Computed values

PBE predicts that Hf2ZrS6 (No. 164) has a conventional cell volume of 182.3 Å³ and a number of formula units Z of 1. r2SCAN gives BaSb2As2O11 (No. 166) a conventional cell volume (hexagonal axes) of 741.5 Å³, a number of formula units Z of 3 and a volume per atom of 15.45 Å³. SevenNet-l3i5 (machine-learned potential) gives Li2BaSnO4 (No. 121) a conventional cell volume (16 atoms) of 234.0 Å³. rMS-RPBEl gives Y2O2Cl5 (No. 65) a conventional cell volume of 516.5 Å³, a number of atoms in the cell of 18 and a volume per atom of 28.69 Å³. r2SCAN predicts that Rb3K2PuO6 (No. 12) has a conventional cell volume of 456.7 Å³, a number of atoms in the cell of 24 and a volume per atom of 19.03 Å³. PET-OMat-S (machine-learned potential) gives TiSn3O8 (No. 12) a conventional cell volume of 291.4 Å³, a number of formula units Z of 2 and a volume per atom of 12.14 Å³. r²SCAN+rVV10 gives Rb2CaPaS4 (P2/m) a conventional cell volume (Z = 1) of 225.1 Å³ and a volume per atom of 28.14 Å³. WC predicts that In5GaPAs5 (No. 8) has a conventional cell volume of 653.9 Å³, a number of formula units Z of 2 and a volume per atom of 27.25 Å³. r2SCAN predicts that Ca2Al3C4 (No. 166) has a conventional cell volume (hexagonal axes) of 724.7 Å³ and a number of formula units Z of 6. r²SCAN+rVV10 predicts that Sc9Mg3O2 (No. 164) has a conventional cell volume of 275.7 Å³ and a number of atoms in the cell of 14. r²SCAN+rVV10 gives AgGaTeSe (No. 24) a conventional cell volume of 435.2 Å³ and a number of atoms in the cell of 16. r2SCAN predicts that ScTiN2 (No. 141) has a conventional cell volume of 165.1 Å³ and a number of atoms in the cell of 16. SevenNet-0 (machine-learned potential) gives Sc3In2N5 (I4/mmm) a conventional cell volume of 241.7 Å³ and a number of formula units Z of 2. HSE06 gives Be2Si2SbAs3 (No. 5) a conventional cell volume (16 atoms) of 321.6 Å³. PET-OMat-S (machine-learned potential) gives RuIr (No. 123) a conventional cell volume (2 atoms) of 28.25 Å³. GFN1-xTB (tight binding) predicts that GaAlP2 (No. 156) has a conventional cell volume (12 atoms) of 263.3 Å³.